| compound | space group | case | expt. | theory | remark | result |
|---|---|---|---|---|---|---|
| rhombohedral NaEuS2 | R-3m | - | - | DFT-r2SCAN | - | energy above the ground-state hull 38 meV per atom; atomization energy per atom 4.09 eV per atom; density of states at the Fermi level 0.63 per eV per atom; unrenormalized Sommerfeld coefficient γ0 5.92 mJ/(mol K²); density 4.17 g cm⁻³ |
| tetragonal Co5WSi4 | P4/mmm | - | - | PBEsol+DMFT | - | Sommerfeld coefficient γ 35.20 mJ/(mol K²) |
| tetragonal Pd8In | I4/mmm | - | - | DFT-r2SCAN | - | energy above the ground-state hull 0.0 meV per atom; atomization energy per atom 4.14 eV per atom; density of states at the Fermi level 1.20 per eV per atom; unrenormalized Sommerfeld coefficient γ0 25.38 mJ/(mol K²); density 11.61 g cm⁻³ |
| MnTh2N3 | Immm | - | - | r2SCAN, harmonic, at constant volume | - | r²SCAN-calculated harmonic lattice heat capacity Cv at 298 K 123.6 J/(mol K) |
| rhombohedral MgMn2F6 | R-3 | - | - | r2SCAN+U | - | constant-volume heat capacity (Cv, 50 K) 35.1 J/(mol K); constant-volume heat capacity (Cv, 100 K) 92.7 J/(mol K); constant-volume heat capacity (Cv, 200 K) 162.9 J/(mol K); constant-volume heat capacity (Cv, 298 K) 191.7 J/(mol K); constant-volume heat capacity (Cv, 600 K) 215.1 J/(mol K); constant-volume heat capacity (Cv, 1000 K) 221.4 J/(mol K) |
| orthorhombic ZrRhNiCu | Pmmm | uniaxially strained by +3% along [001] | - | PBEsol+DMFT | - | Sommerfeld coefficient γ 1.652 mJ/(mol K²) |
| rock salt strontium telluride (SrTe) | Fm-3m | - | - | r2SCAN+rVV10 | - | 50 K vibrational entropy 15.4 J/(mol K); 100 K vibrational entropy 40.0 J/(mol K); 200 K vibrational entropy 71.4 J/(mol K); 298 K vibrational entropy 90.6 J/(mol K); 600 K vibrational entropy 125.2 J/(mol K); 1000 K vibrational entropy 150.6 J/(mol K) |
| orthorhombic Ca6Ag5Bi | Immm | - | - | DFT-r2SCAN | - | energy above the ground-state hull 53 meV per atom; atomization energy per atom 2.84 eV per atom; density of states at the Fermi level 0.47 per eV per atom; unrenormalized Sommerfeld coefficient γ0 13.3 mJ/(mol K²); density 5.27 g cm⁻³; heat of formation with spin-orbit effects included -0.408 eV per atom |
| rhombohedral V3Mo2 | R-3m | - | - | DFT-r2SCAN | - | energy above the ground-state hull 0.0 meV per atom; atomization energy per atom 5.18 eV per atom; density of states at the Fermi level 0.81 per eV per atom; unrenormalized Sommerfeld coefficient γ0 9.55 mJ/(mol K²); density 8.11 g cm⁻³ |
| trigonal HfMoSe2Te2 | P3m1 | - | - | PBEsol+DMFT | doubtful: differences from other cells or methods may come from unequal k-meshes, smearings or other settings | Sommerfeld coefficient γ 4.866 mJ/(mol K²) |
| tetragonal ScPdAg2 | I4/mmm | - | - | r2SCAN, harmonic, at constant volume | - | r²SCAN-calculated harmonic lattice heat capacity Cv at 298 K 96.0 J/(mol K) |
| La2PtO4 | Cmce | - | - | DFT-r2SCAN | - | constant-volume heat capacity (Cv, 50 K) 32.9 J/(mol K); constant-volume heat capacity (Cv, 100 K) 74.2 J/(mol K); constant-volume heat capacity (Cv, 200 K) 123.9 J/(mol K); constant-volume heat capacity (Cv, 298 K) 146.3 J/(mol K); constant-volume heat capacity (Cv, 600 K) 166.6 J/(mol K); constant-volume heat capacity (Cv, 1000 K) 171.5 J/(mol K) |
| BaCaGaGeN | P21/m | - | - | DFT-r2SCAN | - | energy above the ground-state hull 61 meV per atom; atomization energy per atom 3.88 eV per atom; density of states at the Fermi level 0.016 per eV per atom; unrenormalized Sommerfeld coefficient γ0 0.20 mJ/(mol K²); density 4.77 g cm⁻³ |
| cubic TiPdNiSi | F-43m | - | - | PBEsol+DMFT | - | Sommerfeld coefficient γ 6.228 mJ/(mol K²) |
| monoclinic Ti8VBi2 | C2/m | - | - | DFT-r2SCAN | - | energy above the ground-state hull 78 meV per atom; atomization energy per atom 4.31 eV per atom; density of states at the Fermi level 0.62 per eV per atom; unrenormalized Sommerfeld coefficient γ0 16.1 mJ/(mol K²); density 7.00 g cm⁻³; heat of formation with spin-orbit effects included -0.038 eV per atom |
| orthorhombic ZrV2Mo | Immm | - | - | DFT-r2SCAN | - | energy above the ground-state hull 171 meV per atom; atomization energy per atom 5.08 eV per atom; density of states at the Fermi level 1.04 per eV per atom; unrenormalized Sommerfeld coefficient γ0 9.80 mJ/(mol K²); density 7.18 g cm⁻³ |
| tetragonal GeV4Se8 | I-4m2 | - | GeV4Se8 (cubic, F-43m): density 5.787 g/cm³ (calculated from X-ray cell) | DFT-r2SCAN | - | energy above the ground-state hull 0.0 meV per atom; atomization energy per atom 4.14 eV per atom; density of states at the Fermi level 0.39 per eV per atom; unrenormalized Sommerfeld coefficient γ0 12.1 mJ/(mol K²); density 5.38 g cm⁻³ |
| orthorhombic Ca2Pd2In | Cmmm | - | - | DFT-r2SCAN | - | energy above the ground-state hull 71 meV per atom; atomization energy per atom 3.65 eV per atom; density of states at the Fermi level 0.43 per eV per atom; unrenormalized Sommerfeld coefficient γ0 5.00 mJ/(mol K²); density 5.72 g cm⁻³ |
| trigonal LaRhSe | P3m1 | - | - | DFT-r2SCAN | - | energy above the ground-state hull 110 meV per atom; atomization energy per atom 5.41 eV per atom; density of states at the Fermi level 0.10 per eV per atom; unrenormalized Sommerfeld coefficient γ0 0.72 mJ/(mol K²); density 8.24 g cm⁻³ |
| Zr4MoZn3 | P4/mmm | - | - | DFT-r2SCAN | - | energy above the ground-state hull 11 meV per atom; atomization energy per atom 4.36 eV per atom; density of states at the Fermi level 0.61 per eV per atom; unrenormalized Sommerfeld coefficient γ0 11.44 mJ/(mol K²); density 7.35 g cm⁻³ |
| Ta2NbFe8Al | P3m1 | - | - | DFT-r2SCAN | - | energy above the ground-state hull 41 meV per atom; atomization energy per atom 5.36 eV per atom; density of states at the Fermi level 0.67 per eV per atom; unrenormalized Sommerfeld coefficient γ0 19.0 mJ/(mol K²); density 9.70 g cm⁻³; heat of formation with spin-orbit effects included -0.093 eV per atom |
| LaPtSn3 | Cmmm | - | - | DFT-r2SCAN | - | energy above the ground-state hull 11 meV per atom; atomization energy per atom 4.63 eV per atom; density of states at the Fermi level 0.26 per eV per atom; unrenormalized Sommerfeld coefficient γ0 3.10 mJ/(mol K²); density 8.80 g cm⁻³; heat of formation with spin-orbit effects included -0.737 eV per atom |
| cubic HfPdPtIn | F-43m | - | - | DFT-r2SCAN | - | energy above the ground-state hull 52 meV per atom; atomization energy per atom 5.49 eV per atom; density of states at the Fermi level 0.49 per eV per atom; unrenormalized Sommerfeld coefficient γ0 4.64 mJ/(mol K²); density 14 g cm⁻³; heat of formation with spin-orbit effects included -0.842 eV per atom |
| Ru2Si | Fm-3m | - | - | PBEsol+DMFT | - | Sommerfeld coefficient γ 9.765 mJ/(mol K²) |